DFT results

Calculations on double perovskite La2MgRhO6 with DFT (r2SCAN) yield an energy above the convex hull of 0.0 meV per atom, a cohesive energy of the solid of 6.00 eV atom⁻¹ and a D_calc of 6.76 g/cm3.
Calculations on Rb3Co2H9 (#194) with DFT (r2SCAN) yield a formation energy from the elements of -0.24 eV atom⁻¹.
Calculations on Ba2PtAuC8 (#187) with DFT (r2SCAN) yield a mean specific surface energy of the Wulff polyhedron of 0.67 J/m2, a Wulff area fraction of the main facet family of 63 %, an equilibrium morphology flatness of 5.29, an elongation ratio of the Wulff shape of 1, a sphericity Ψ of the equilibrium particle shape of 0.62 and a formation energy at a particle size of 5 nm of -0.174 eV atom⁻¹.
Calculations on ZrNiZn2 (Pmmn) with DFT (r2SCAN) yield an ε1 at 633 nm of -2.2 and an imaginary dielectric function ε2(633 nm) of 15.
Calculations on FePt9Ga2 (#123) with DFT (r2SCAN) yield a fractional change in magnetic moment per fractional change in volume of 0.26 and a bulk modulus of 242 GPa.
With DFT (r2SCAN), we obtain for Mg2TaN3 (#15) a highest lattice vibrational frequency of 854 cm⁻¹, a highest LO phonon frequency at Γ of 854 cm⁻¹, a centroid of the phonon DOS of 409 cm⁻¹, an equivalent Debye temperature for the first phonon frequency moment of 786 K, a max. phononic bandgap width of 24 cm⁻¹ and a zero-point energy of 76.2 meV per atom.
With r²SCAN+U, we obtain for FeP3O9 (P-1) a conduction-band density-of-states effective mass of 22 m0, an effective density of states in the conduction band at 300 K of 2.6e+21 cm^-3, an energy difference from the first conduction band to the next with the same spin of 0.00 eV, a hole effective mass mh* of 21 m0, a hole density-of-states effective mass of 12 m0 and an effective density of states in the valence band at 300 K of 1.1e+21 cm^-3.
With a dielectric-dependent hybrid with spin–orbit coupling, we obtain for the β-Al0.25Ga1.75O3–β-Al1.25Ga0.75O3 heterointerface (substrate: β-Al0.5Ga1.5O3(001)) a conduction band discontinuity ΔEc (positive if higher in β-Al1.25Ga0.75O3) of 0.960 eV, a theoretical energy gap of β-Al0.25Ga1.75O3 of 5.348 eV and a theoretical energy gap of β-Al1.25Ga0.75O3 of 6.495 eV.
Calculations on ZnPdF6(01-12) (#148) (F termination above 2 F, from the bulk band edges) with hybrid DFT (HSE06) yield a VBM depth below vacuum of 11.03 eV.
Calculations on Rb2PuSnTe4 (#10) with r²SCAN+rVV10 yield a Bader partial charge averaged over Rb sites of 0.77 e, a Bader partial charge averaged over Pu sites of 1.62 e, a Bader partial charge averaged over Sn sites of 0.82 e and a Bader partial charge averaged over Te sites of -1.00 e.
Calculations on NbVGaC (P-3m1) with DFT (r2SCAN) yield a G of 107 GPa, a Young modulus of 269 GPa, a Poisson's ratio of 0.25, a D_calc of 7.10 g/cm3, a bulk modulus of 180 GPa and an elastic anisotropy (universal index) of 0.72.
With DFT (r2SCAN), we obtain for cubic perovskite barium germanate a CIELAB lightness L* of 44, a CIE 1976 a* coordinate of 0.00, a CIELAB b* (+ yellow, − blue) of 0.00 and a CIE 1976 a,b chroma of 0.00.
Calculations on Ag2Ir3O8 (#12) with DFT (r2SCAN) yield an elastic tensor component C44 of 57.3 GPa, an elastic tensor component C55 of 23.6 GPa, an elastic tensor component C66 of 6.0 GPa, an elastic tensor component C15 of 16.2 GPa, an elastic tensor component C25 of 5.4 GPa and an elastic tensor component C35 of -14.1 GPa.
Calculations on alpha-sodium trioxovanadate(V) (at 300 K) with DFT (r2SCAN) yield a median group velocity of heat-carrying phonons of 2.7 km s⁻¹.
With DFT (r2SCAN), we obtain for CsCl-type ruthenium monosilicide a one-dimensional r.m.s. amplitude of vibration of ruthenium atoms at 0 K of 0.031 Å and a one-dimensional r.m.s. amplitude of vibration of silicon atoms at 0 K of 0.046 Å.
Calculations on a tin atom occupying a scandium lattice site (SnSc) in pyrochlore scandium disilicate (1 in 8) with DFT (r2SCAN) yield a lattice constant a of 9.338 Å, a ⟨dNN⟩ (dopant site, 2-fold coordination) of 2.087 Å and a relative change in mean atomic volume of 1.212 %.